Computed values

| Crystal | Space group | Functional | Result | experiment |
|---|---|---|---|---|
| TiRuH3 | Cmcm | r2SCAN meta-GGA | density 6.46 g/cm³; energy relative to competing phases 55 meV atom⁻¹; E_coh 3.89 eV/atom; Fermi-level density of states 0.30 per eV per atom | - |
| Ge23Si4 | Fd-3m | r2SCAN+rVV10 | density 4.95 g/cm³; energy relative to competing phases 6 meV atom⁻¹; E_coh 4.17 eV/atom | - |
| Sr3TeO6 | R-3 | r2SCAN meta-GGA | density 5.39 g/cm³; energy relative to competing phases 20 meV atom⁻¹; E_coh 5.01 eV/atom | - |
| TlCrSn₂Se₆ | No. 63 | r2SCAN+rVV10 | density 5.56 g/cm³; energy relative to competing phases -1 meV atom⁻¹; E_coh 3.48 eV/atom | - |
| Ta5W2Os2Cu | R-3m | DFT (PBE) | density 17.39 g/cm³; energy relative to competing phases 52 meV atom⁻¹; E_coh 7.98 eV/atom; Fermi-level density of states 0.29 per eV per atom | - |
| boron nitride | No. 160 | vdW-DF-cx | density 3.47 g/cm³; energy relative to competing phases 11 meV atom⁻¹ | BN (cubic (borazon), F-43m): density = 3.45 g/cm³ (single crystal) |
| ScSbO₃ | No. 148 | optB86b-vdW | density 4.42 g/cm³; energy relative to competing phases 50 meV atom⁻¹ | - |
| KInClF₃ | No. 63 | r2SCAN+rVV10 | density 3.22 g/cm³; energy relative to competing phases 81 meV atom⁻¹; E_coh 3.86 eV/atom | - |
| SrB6 | Pm-3m | DFT (PBEsol) | density 3.477 g/cm³; average nearest-neighbor distance ⟨dNN⟩ 1.890 angstrom; a-axis length 4.176 angstrom; average of the 24 shortest interatomic distances from the Sr site 3.072 angstrom | density = 3.39 g/cm³ (288 K), a = 4.198 Å (cubic) |
| Ra₃Ho₄O₉ | No. 155 | r2SCAN meta-GGA | density 8.93 g/cm³; energy relative to competing phases 6 meV atom⁻¹ | - |
| Nb₂As | No. 194 | DFT (PBE) | density 7.98 g/cm³; E_coh 5.84 eV/atom; Fermi-level density of states 1.13 per eV per atom | - |
| mercuric fluoride | No. 225 | r2SCAN meta-GGA | density 9.28 g/cm³; E_coh 2.35 eV/atom | cohesive energy = 2.25 eV per atom (heats of formation) |
| LaTa₃ | No. 225 | r2SCAN meta-GGA | density 13.71 g/cm³; energy relative to competing phases 562 meV atom⁻¹; E_coh 6.39 eV/atom; Fermi-level density of states 1.40 per eV per atom | - |
| Cs2AgBiI6 | P-3m1 | r2SCAN+rVV10 | density 5.24 g/cm³; energy relative to competing phases 7 meV atom⁻¹; E_coh 2.60 eV/atom | - |
| MgPt(CN)₂ | No. 15 | DFT (PBEsol) | density 5.39 g/cm³; Fermi-level density of states 0.09 per eV per atom | - |
| Na2NiAs2 | Cmcm | r2SCAN meta-GGA | density 3.83 g/cm³; energy relative to competing phases 6 meV atom⁻¹; E_coh 2.97 eV/atom | - |